When HgGaI4 (mercury gallium iodide) in P-1 is calculated with PET-MAD-S 1.6+D3(BJ) (machine-learned potential), the shear modulus (Hill average) is 6.61 GPa, the Young's modulus (Hill average) is 16.49 GPa and the Poisson's ratio (Hill average) is 0.248. When Sr2HfTe4 (strontium hafnium telluride) in Pbam is calculated with GGA-PBEsol, the shear modulus (Hill average) is 18.59 GPa, the Young's modulus (Hill average) is 47.72 GPa, the Poisson's ratio (Hill average) is 0.284, the longitudinal speed of sound in a polycrystal is 3.177 km/s and the transverse speed of sound in a polycrystal is 1.746 km/s. When Ca3Ti2O7 (calcium titanium oxide) in I4/mmm is calculated with GGA-PBEsol, the shear modulus (Hill average) is 92.30 GPa, the Young's modulus (Hill average) is 233.0 GPa, the elastic constant C11 is 314.1 GPa, the elastic constant C12 is 77.07 GPa and the elastic constant C13 is 97.82 GPa. When MnS3Se3Sn2 in Cm is calculated with rVV10, the shear modulus (Hill average) is 17.36 GPa, the Young's modulus (Hill average) is 44.69 GPa, the largest spin moment on one atom is 2.964 μB and the Poisson's ratio (Hill average) is 0.287.